Simulation summary

C38-type MnAlGe(100) slab, 3.8 Å film
functional: DFT-PBEsol
average nearest-neighbor distance: 2.498 Å
extent of the slab's atomic coordinates along the surface normal: 2.622 Å
min. internuclear distance: 2.492 Å

Fe2SiO4 in Pnma
functional: r2SCAN+U
energy above the ground-state hull: 0.0 meV/atom
ρ: 4.37 g/cm3
experiment: density = 4.35 g/cm³ (fayalite, 293 K)

C15H10N2OS in P-1
functional: r2SCAN+rVV10
N 2p orbital occupancy per atom: 3.5
centre of gravity of the occupied N 2p states with respect to the top of the valence band: -3.82 eV
S 3p orbital occupancy per atom: 3.9
centre of gravity of the occupied S 3p states with respect to the top of the valence band: -3.05 eV

MgScSe2 in P-3m1
functional: DFT-r2SCAN
plasma frequency: 3.16 eV
v_F,rms: 4.87 ×10⁵ m/s
ρ·λ: 25.4 ×10⁻¹⁶ Ω m²
smallest principal plasma frequency: 0.42 eV
maximum plasma frequency: 3.86 eV
ρλ along the most favorable axis: 17.0 ×10⁻¹⁶ Ω m²

Rb4Y3ScS8 in R-3m
functional: r2SCAN+rVV10
m_n* parallel to the (001) plane: 0.68 m₀
electron effective mass along c: 0.95 m₀

cubic Gd2Sn2O7(110)/cubic Si(110)
functional: r2SCAN+rVV10
work of separation: 1.79 J m-2
smallest cross-interface atomic separation: 1.64 Å
interfacial dipole shift: -0.73 eV

ZrIn2 in I4_1/amd, neutral V_{In}, site 8e at 0 0.25 0.12, In-rich
functional: DFT-r2SCAN
energy of formation: 0.9 eV

Ba2Mn3As2O2 in I4/mmm
functional: DFT-r2SCAN
average net Bader charge per Ba atom: 1.43 e
average net Bader charge per Mn atom: 0.97 e
average net Bader charge per As atom: -1.47 e
average net Bader charge per O atom: -1.41 e

Na4BaP2 in R-3m
functional: r2SCAN+rVV10
CBM effective mass: 0.20 m₀

La3CoGaS7 in P63
functional: DFT-r2SCAN
energy above the ground-state hull: 3 meV/atom
cohesion energy: 5.18 eV atom⁻¹
ρ: 4.67 g/cm3

trigonal SrMg2N2(0001)/SiO2(101) [P4_12_12], fit 2
functional: r2SCAN+rVV10
smallest cross-interface atomic separation: 1.65 Å
interfacial dipole shift: -3.99 eV

Hf2GeN in P6_3/mmc, -1.2% biaxial strain in the (0001) plane
functional: DFT-PBEsol
min. optical phonon freq. at Γ (imag. as negative): 61.96 1/cm

Mg6CrS8 in Fm-3m
functional: DFT-r2SCAN
net magnetization: 0.10 T
spin polarization at the Fermi level: 61 %

Y4Pd2ZnGa in R-3m
functional: r2SCAN+rVV10
density of states N(E) averaged over approximately E_F ± 0.2 eV: 0.589 states/eV per atom

RuV4S8 in P6_3/mmc
functional: DFT-r2SCAN
ρ × λ (worst axis): 98.5 ×10⁻¹⁶ Ω m²
spin polarization of the current: 18 %

NbMoRhIr in Pmmm
functional: DFT-r2SCAN
electric field gradient V_zz at Nb: 1.33 ×10²¹ V/m²
(V_xx − V_yy)/V_zz at the Nb site: 0.88
magnitude of C_Q(Nb): 10.3 MHz
highest zero-field quadrupole resonance frequency of the Nb nuclei: 1.60 MHz
electric field gradient V_zz at Mo: -1.34 ×10²¹ V/m²

In2BiAs in I-42d
functional: r2SCAN+rVV10
volume-normalised absorption cross-section of a small spherical particle in water over 400–700 nm: 11 μm²/μm³
volume-normalised absorption cross-section of a small spherical particle in water over 700–1350 nm: 2.7 μm²/μm³

diamond-cubic Ge in Fd-3m, Bi_{Ge}
functional: DFT-HSE06
(+1/0) charge transition level above the VBM: 0.77 eV
(+1/0) charge transition level below the CBM: 0.00 eV
experiment: Ge (Fd-3m): defect level below the conduction band = 12 meV (for Bi, donor, ground state A1), defect level below the conduction band = 12.68 meV (for Bi, substitutional donor)

Au2HfTe3 in C2/m
functional: r2SCAN + spin-orbit coupling
remark: The undoped crystal's own electrons and holes change the coefficient by 10 μV/K or more up to 10¹⁹ per cm³ at 600 K and up to 10²⁰ at 900 K, and the second set's often at heavier doping and lower temperature too. Those values, of which some even have their sign reversed, hang on the gap, and on giving electrons and holes the same relaxation time. r2SCAN usually makes a gap too narrow. HSE06 gives these bands a gap of 0.71 eV
lowest principal conductivity over scattering time at 300 K without doping: 0.00055 ×10¹⁸ per Ω m s
lowest principal conductivity over scattering time at 600 K without doping: 0.10 ×10¹⁸ per Ω m s
lowest principal conductivity over scattering time at 900 K without doping: 0.72 ×10¹⁸ per Ω m s

KNa2BaFeTi3Si4O18 in P1
functional: r2SCAN+U
NN Si–O separation: 1.61 Å
NN Ti–O separation: 1.72 Å
NN Fe–O separation: 1.91 Å
NN Na–O separation: 2.29 Å
NN K–O separation: 2.72 Å
NN Ba–O separation: 2.74 Å

orthorhombic Ba2In2O5(100)/cubic BaSnO3(100)
functional: r2SCAN+rVV10
smallest cross-interface atomic separation: 1.95 Å

LaRhSi3 in I4mm, neutral V_{La}, 25-atom cell, from the pure elements
functional: SevenNet-l3i5 (machine-learned potential)
energy of formation: 3.7 eV

Mg14FeVO16 in P4/mmm
functional: r2SCAN+U
volume scaling exponent of the magnetic moment: 0.06
inverse volume compressibility: 169 GPa

C22H22N6O4 in P-1
functional: r2SCAN+rVV10
valence-band hole effective mass at an angle of 3° to a: 6.8 m₀
hole effective mass at 6° from [01−1]: 33 m₀

SrMgSnSe4 in Fdd2, on the r2SCAN+rVV10 structure
functional: CAM-B3LYP
calculated min. direct gap: 5.43 eV

MgMn3Pd4 in Fmmm
functional: DFT-r2SCAN
C44: 86.4 GPa
C55: 54.1 GPa
C66: 89.6 GPa

Zr6RuN in P-1
functional: DFT-r2SCAN
volume-normalised absorption cross-section of a small spherical particle in water over 400–700 nm: 12 μm²/μm³
volume-normalised absorption cross-section of a small spherical particle in water over 700–1350 nm: 4.2 μm²/μm³

Ca4Pd4ZnHg in C2/m
functional: PET-OMat-S (machine-learned potential)
isotropic shear modulus μ (Hill approximation): 23.75 GPa
Young's modulus E in the Hill approximation: 62.99 GPa
Poisson's ratio (Hill): 0.326
v_L (polycrystal): 3.829 km/s
transverse elastic wave velocity in the polycrystal: 1.947 km/s
Debye temperature derived from elastic moduli: 229.8 K

KTlO in C2/m
functional: HSE06 + spin-orbit coupling
intrinsic Seebeck coefficient at 900 K with DOS scattering: -999 μV K⁻¹

β-CdP2 in P4_32_12, O_{P}, site 8b at 0.02 0.02 0.63
functional: r2SCAN with HSE06 band edges
remark: further charges may be stable
(+1/-1) charge transition level above the VBM: 1.01 eV
(+1/-1) charge transition level below the CBM: 1.13 eV

CaNiGe2 in Cmcm, (131) surface
functional: DFT-r2SCAN
adsorption energy of intact H2 (r²SCAN): -0.41 eV

LiV2O4 in Fd-3m
functional: DFT-PBEsol
total magnetic moment per atom: 0.0 μB/atom